ZrFe4Ag intermetallic (F-43m)
functional: r²SCAN
400–700 nm absorption cross section per volume of a sphere in water in the small-particle limit: 16 μm²/μm³
700–1350 nm absorption cross section per volume of a sphere in water in the small-particle limit: 4.0 μm²/μm³

Y2Ag2In intermetallic (P4/mbm)
functional: r²SCAN
400–700 nm absorption cross section per volume of a sphere in water in the small-particle limit: 20 μm²/μm³
700–1350 nm absorption cross section per volume of a sphere in water in the small-particle limit: 6.1 μm²/μm³

Ba2Pt4AgSn3 (P-4m2)
functional: r²SCAN
400–700 nm absorption cross section per volume of a sphere in water in the small-particle limit: 26 μm²/μm³
700–1350 nm absorption cross section per volume of a sphere in water in the small-particle limit: 7.3 μm²/μm³

uranium arsenide UAs (R-3m)
functional: r²SCAN
400–700 nm absorption cross section per volume of a sphere in water in the small-particle limit: 12 μm²/μm³
700–1350 nm absorption cross section per volume of a sphere in water in the small-particle limit: 8.5 μm²/μm³

barium yttrium bromide BaYBr4 (C2/c)
functional: r2SCAN+rVV10
400–700 nm absorption cross section per volume of a sphere in water in the small-particle limit: 2.9 μm²/μm³
700–1350 nm absorption cross section per volume of a sphere in water in the small-particle limit: 16 μm²/μm³

AuPd3Sb6Te2 (R-3)
functional: r²SCAN
400–700 nm absorption cross section per volume of a sphere in water in the small-particle limit: 11 μm²/μm³
700–1350 nm absorption cross section per volume of a sphere in water in the small-particle limit: 4.2 μm²/μm³

tantalum niobium antimonide Ta5Nb6Sb (Immm)
functional: r²SCAN
400–700 nm absorption cross section per volume of a sphere in water in the small-particle limit: 14 μm²/μm³
700–1350 nm absorption cross section per volume of a sphere in water in the small-particle limit: 3.9 μm²/μm³

Sc2AgAl2 intermetallic (P4/mbm)
functional: r²SCAN
400–700 nm absorption cross section per volume of a sphere in water in the small-particle limit: 20 μm²/μm³
700–1350 nm absorption cross section per volume of a sphere in water in the small-particle limit: 7.7 μm²/μm³

SrCaPd2In4 intermetallic (Amm2)
functional: r²SCAN
400–700 nm absorption cross section per volume of a sphere in water in the small-particle limit: 18 μm²/μm³
700–1350 nm absorption cross section per volume of a sphere in water in the small-particle limit: 6.1 μm²/μm³

MoFe2Ni9 intermetallic (P4/mmm)
functional: r²SCAN
400–700 nm absorption cross section per volume of a sphere in water in the small-particle limit: 9.4 μm²/μm³
700–1350 nm absorption cross section per volume of a sphere in water in the small-particle limit: 2.6 μm²/μm³

Ti4C2AsTe (P-6m2)
functional: r²SCAN
400–700 nm absorption cross section per volume of a sphere in water in the small-particle limit: 14 μm²/μm³
700–1350 nm absorption cross section per volume of a sphere in water in the small-particle limit: 6.6 μm²/μm³

vanadium silver gallium carbide V4AgGaC2 (P-6m2)
functional: r²SCAN
400–700 nm absorption cross section per volume of a sphere in water in the small-particle limit: 14 μm²/μm³
700–1350 nm absorption cross section per volume of a sphere in water in the small-particle limit: 4.9 μm²/μm³